Computed values

compound  space group  theory  result
TlHg8  #139  r2SCAN+rVV10  mass per unit volume 13.03 g/cm³; energy relative to competing phases -3 meV per atom; atomization energy per atom 0.95 eV/atom; electronic density of states at the Fermi level N(EF) 0.20 per eV per atom
MnSe2O6  #14  r2SCAN+U  mass per unit volume 4.07 g/cm³; energy relative to competing phases -57 meV per atom